cubic Li2AuIn [F-43m] was studied in r2SCAN+SOC (remark: The undoped crystal's own electrons and holes change the coefficient by 10 μV/K or more up to 10²⁰ per cm³ at 300 K, up to 10²¹ at 600 K and up to 10²¹ at 900 K, and the second set's often at heavier doping and lower temperature too. Those values, of which some even have their sign reversed, hang on the overlap, and on giving electrons and holes the same relaxation time. r2SCAN can close a real gap. HSE06 gives these bands no gap), where its S_undoped(300 K) equals 0 μV K⁻¹, its S_undoped(600 K) equals -1 μV K⁻¹ and its S_undoped(900 K) equals -1 μV K⁻¹.
Within DFT (r2SCAN), the (121) surface of GdNiO3 [Pnma] (ending in 4 O over O) is found to have an average surface stress (fxx + fyy)/2 (positive in tension) of 2.3 N/m.
Within DFT (r2SCAN), SrCaAs2O7 [P-1] is found to have an optical permittivity ε_opt of 2.99, a lattice contribution to the permittivity ε_latt of 7.05, a refractive index of 1.73, a birefringence magnitude of 0.037, an electronic zero-frequency reflectivity R(0) of 0.072 and an optical polarizability of 14.7 Å³ per formula unit.
triclinic C10H14MnN8O2 [P-1] was studied in r2SCAN+rVV10, where its ΔE_hull equals 222 meV/atom, its cohesive energy of the solid equals 4.67 eV per atom and its crystal density equals 1.62 g cm⁻³.
Within DFT (r2SCAN), cubic AgCu2 [Fd-3m] is found to have a density of electronic states g(E) within roughly 0.4 eV on either side of the Fermi level of 0.295 states/eV per atom.
Within r2SCAN+rVV10, a-Si65C6N7H22 (at.%, 2.010 g/cm3) (remark: a learned potential made the glass; the alloy has partly unmixed; this method failed its lab check; its conductivities tend to be low) is found to have a kAF (T = 600 K) of 0.572 W/mK.
Within r2SCAN+rVV10, monoclinic GaC3N5 [Pm] is found to have a magnetic moment per atom of 0.00 μB per atom.
monoclinic BaAg2SiSe2S2 [C2] was studied in r2SCAN+rVV10, where its electron effective mass mn* (density of states) equals 0.26 m_e, its 300 K effective density of conduction-band states NC equals 3.4e+18 cm^-3, its energy offset of the second conduction band from the first equals 1.45 eV, its hole eff. mass equals 0.42 m_e, its hole DOS mass mdh equals 0.43 m_e and its effective valence band density of states (300 K) equals 7.1e+18 cm^-3.
Within hybrid DFT (HSE06), interstitial Ga in RbGaCr2O8 [C2/m] is found to have a triple donor level (+3/+2) above Ev of 0.53 eV and a triple donor level (+3/+2) below Ec of 3.23 eV.
Within DFT (r2SCAN), orthorhombic Pd4BiSe [Imma] is found to have an E_f of -0.21 eV per atom.
Within r2SCAN with HSE06 band edges, Ti incorporated on the Ta sublattice in monoclinic AlTaO4 (aluminum tantalate) [C2/m] is found to have an emission FWHM at 300 K for electron capture in charge state 0 of 0.76 eV.
Cr incorporated on the Sn sublattice in tetragonal BeZnSn2As4 [I-4] (2d position, fractional coordinates 0, 0.5, 0.75) was studied in r2SCAN with HSE06 band edges, where its emission FWHM at 300 K for electron capture in charge state 0 equals 0.23 eV.